Calculated properties

As measured, MnF2 (rutile, P42/mnm) has an ordered moment of 5 μB (for Mn).
Q: What does r²SCAN+U give for MnF2 in Pbcn?
A: The maximum local magnetic moment is 4.23 Bohr magnetons, the magnetisation μ0M is 0.00 T and the energy by which FM order is favored over the best competing order is -18 meV per magnetic atom.

Task: estimate the r²SCAN+rVV10 result for RbAgCdAs4 in I-4m2.
Answer: ρ 5.24 g/cm3, formation energy ΔEcp relative to the most competing phases 145 meV per atom, energy of cohesion 2.64 eV atom⁻¹ and DOS at EF 0.28 per eV per atom

Q: What does SCAN give for MgAl2S2Se2 in R-3m (biaxially strained by -0.8% in the (0001) plane)?
A: The electron effective mass m* is 0.43 m_e.

Task: estimate the r²SCAN+U result for Cs2Fe(SO4)F2 in P-1 (remark: the magnetic order is undecided).
Answer: maximum local magnetic moment 3.39 Bohr magnetons, magnetisation μ0M 0.00 T and energy by which FM order is favored over the best competing order 0.0 meV per magnetic atom